DFT results

NaSnAs [P6₃mc] by PBE => unit-cell volume 169.5 Å³, number of formula units Z 2, volume per atom 28.25 Å³
CuFeP₂O₇ [C2] by PBEsol => unit-cell volume 237.7 Å³, number of formula units Z 2
LaFeGa5 [P4/mmm] by HSE06 (remark: not the ground state; doubtful) => unit-cell volume 129.9 Å³, number of formula units Z 1, volume per atom 18.55 Å³
calcium bromide iodide [R-3] by PBE => unit-cell volume (hexagonal axes) 3002 Å³, number of atoms in the cell 54
Li₃MnNH₂ [P4/nmm] by r2SCAN+rVV10 => unit-cell volume (14 atoms) 130.1 Å³
body-centered cubic silver by r2SCAN => unit-cell volume 35.00 Å³, number of atoms in the cell 2
C₄H₂₀Al₄Cl₂P₂O₆ [P-1] by r2SCAN+D3(BJ) => unit-cell volume 410.5 Å³, number of atoms in the cell 38, volume per atom 10.80 Å³
β-iron monoboride [Pnma] by r2SCAN => unit-cell volume (Z = 4) 64.96 Å³, volume per atom 8.120 Å³
Na₄Zn₄AsPSb₂ [I4mm] by PBEsol => unit-cell volume (24 atoms) 515.5 Å³, volume per atom 21.48 Å³
thallium hexachlorostannate [Fm-3m] by PET-OMat-S (machine-learned potential) => unit-cell volume (36 atoms) 1081 Å³, volume per atom 30.03 Å³
Al₃RhN [Pm-3m] by LDA => unit-cell volume 59.09 Å³, number of atoms in the cell 5
PbSnSbCl [Amm2] by LDA => unit-cell volume 230.2 Å³, number of atoms in the cell 8
alpha-quartz silica [P3₂21] by AM05 => unit-cell volume 110.9 Å³, number of atoms in the cell 9, volume per atom 12.32 Å³
Ba3SrCa2S6 [Cm] by HSE06 => unit-cell volume (24 atoms) 686.0 Å³
gamma-indium monoselenide by PBE+D3 => unit-cell volume (hexagonal axes, Z = 6) 362.2 Å³, volume per atom 30.18 Å³
Ag₄CuAu₃Sb₄ [I-42m] by PBEsol => unit-cell volume (24 atoms) 481.5 Å³, volume per atom 20.06 Å³
Ba₈InGa₂ [Imm2] by r2SCAN => unit-cell volume 975.9 Å³, number of formula units Z 2
sodium antimonite [C2/c] by PET-OMat-S (machine-learned potential) => unit-cell volume (Z = 4) 256.7 Å³, volume per atom 16.04 Å³
NbB4 [Immm] by PBEsol => unit-cell volume 89.65 Å³, number of formula units Z 2
Ti₃Pt₂Ni [P2₁/m] by HSE06 (remark: doubtful: it relaxed to a cell whose proportions differ from the given one's by over 8%) => unit-cell volume (12 atoms) 181.7 Å³
TbTiSi [P4/nmm] by PBEsol => unit-cell volume (Z = 2) 120.2 Å³
MgZn₃Si₄N₈ [P1] by PBEsol => unit-cell volume 165.9 Å³, number of formula units Z 1
rock-salt strontium selenide by PET-OMat-S (machine-learned potential) => unit-cell volume 250.6 Å³, number of atoms in the cell 8
CoInNi₄ [Pm] by MACE-MPA-0 (machine-learned potential) => unit-cell volume (6 atoms) 75.05 Å³
Fe2Mo3O8 [P63mc] by r2SCAN+U => unit-cell volume 293.0 Å³, number of atoms in the cell 26, volume per atom 11.27 Å³
AgAuIn₂Te₄ [Fmm2] by mBEEF => unit-cell volume 1177 Å³, number of formula units Z 4
TlMn₃AlO₈ [R-3m] by r2SCAN+rVV10 => unit-cell volume (hexagonal axes, Z = 3) 555.0 Å³, volume per atom 14.23 Å³
Cs2MgSiTe4 [I-42m] by r2SCAN+rVV10 => unit-cell volume (16 atoms) 595.8 Å³
BaSrNbZrO₆ [Pmmm] by r2SCAN => unit-cell volume (10 atoms) 140.2 Å³
ThPt₂Sn₂ [P4/nmm] by r2SCAN => unit-cell volume 222.6 Å³, number of atoms in the cell 10, volume per atom 22.26 Å³
dititanium nitride [R-3m] by GFN1-xTB (tight binding) => unit-cell volume (hexagonal axes, Z = 3) 109.6 Å³
Ta₃Nb₄WC₄ [P3m1] by PBEsol => unit-cell volume 162.5 Å³, number of atoms in the cell 12